First-principles data

r2SCAN+rVV10 gives MnZn4Po5 (I-4) an E above hull of 14 meV per atom, an E_coh of 2.50 eV/atom, a crystallographic density D_x of 7.14 g/cm³ and a ΔH_f (incl. SOC) of -0.159 eV/atom.